Computed values

[SevenNet-0 (machine-learned potential)] φ-AgIn2 (I4/mcm): volume of the conventional unit cell = 282.7 Å³, number of formula units Z = 4, volume per atom = 23.56 Å³
[PBEsol] Al2S2Se (Cc) (remark: doubtful: two programs disagree under PBEsol): unit-cell volume (20 atoms) = 452.1 Å³
[HSE12s] LaCu3O4 (Pm-3n): cell volume (Z = 2) = 188.9 Å³
[r2SCAN+U] CoSnF4 (P-1, triclinic): cell volume V = 165.7 Å³, number of formula units Z = 2
[r²SCAN] Ca2(Se2O5)(SeO3) (P-1, triclinic): unit cell volume = 391.6 Å³, number of atoms in the cell = 26
[PET-OMat-S (machine-learned potential)] TiNi3Si2 (C2/m, monoclinic): conventional cell volume = 451.6 Å³, number of formula units Z = 6, volume per atom = 12.54 Å³
[PBEsol] Ti4NbN4 (I4/m): unit cell volume (18 atoms) = 188.1 Å³, volume per atom = 10.45 Å³
[PBEsol] kesterite Cu2ZnSnSe4: volume of the unit cell = 363.6 Å³, number of atoms in the cell = 16
[r²SCAN] MoF3 (R-3c, rhombohedral): volume of the conventional unit cell (hexagonal axes, Z = 6) = 340.8 Å³, volume per atom = 14.20 Å³
[r²SCAN] MnPdGa4 (P4/nbm, tetragonal): cell volume (Z = 2) = 197.4 Å³, volume per atom = 16.45 Å³
[r²SCAN] Ag2S (Cmcm, orthorhombic): cell volume (Z = 4) = 244.6 Å³
[r²SCAN] GaB3N4 (Pm): unit cell volume = 62.29 Å³, number of atoms in the cell = 8
[r²SCAN] CaMgCu17 (R3m, rhombohedral): unit-cell volume (hexagonal axes) = 750.1 Å³, number of atoms in the cell = 57, volume per atom = 13.16 Å³
[r²SCAN] BiRhO3 (Pnma): unit-cell volume (Z = 4) = 243.6 Å³
[MACE-MPA-0 (machine-learned potential)] Li2GaBTe4 (I-4): unit-cell volume = 436.2 Å³, number of atoms in the cell = 16
[r²SCAN] Sc5Mg4Pt4 (I4/m, tetragonal): volume of the conventional unit cell = 503.9 Å³, number of atoms in the cell = 26
[SevenNet-0 (machine-learned potential)] CoNiSi4 (P4/mmm, tetragonal): unit cell volume = 78.55 Å³, number of atoms in the cell = 6, volume per atom = 13.09 Å³
[MACE-MPA-0 (machine-learned potential)] Mg2Sn2GeO8 (C2/m, monoclinic): unit cell volume (Z = 2) = 335.4 Å³
[r²SCAN] ordered CuAs0.5P1.5 (P-1, triclinic): conventional cell volume = 201.1 Å³, number of atoms in the cell = 12
[PET-MAD-S 1.6 (machine-learned potential)] CsCl-type CuZr: unit cell volume (Z = 1) = 34.49 Å³
[r²SCAN] Mg3Ta2TiOs6 (Cmmm): conventional cell volume = 365.8 Å³, number of atoms in the cell = 24, volume per atom = 15.24 Å³
[optB88-vdW] TaSe2 (R-3m, rhombohedral): unit cell volume (hexagonal axes, Z = 3) = 209.2 Å³
[r2SCAN+U] ordered Zr0.5Ti0.5O2 (P-1, triclinic): conventional cell volume = 155.0 Å³, number of atoms in the cell = 12
[PBEsol] α-Ta2C (P-3m1, trigonal): unit cell volume = 40.83 Å³, number of formula units Z = 1
[r²SCAN] Pt2Cu2TeS3 (I4/mmm, tetragonal): unit cell volume (16 atoms) = 266.6 Å³
[HSE06+D3] HfSeS (P21/m, monoclinic): conventional cell volume = 135.7 Å³, number of atoms in the cell = 6
[r2SCAN-L] LaO2 (Fm-3m, cubic): cell volume (Z = 4) = 188.7 Å³
[GFN1-xTB (tight binding)] B3N2P (Imm2, orthorhombic): conventional cell volume = 93.41 Å³, number of atoms in the cell = 12
[r²SCAN] Sc2GaSb (Cmcm, orthorhombic): conventional cell volume (16 atoms) = 365.4 Å³, volume per atom = 22.84 Å³
[PBEsol] V2PdNiSi2 (R3m, rhombohedral): volume of the conventional unit cell (hexagonal axes, Z = 3) = 261.7 Å³, volume per atom = 14.54 Å³
[PET-OMat-S (machine-learned potential)] SrNi2Ge2 (I4/mmm, tetragonal): cell volume V (Z = 2) = 180.8 Å³, volume per atom = 18.08 Å³
[rev-vdW-DF2] Sn2Zn2SeTe3 (P3m1): unit-cell volume (8 atoms) = 278.6 Å³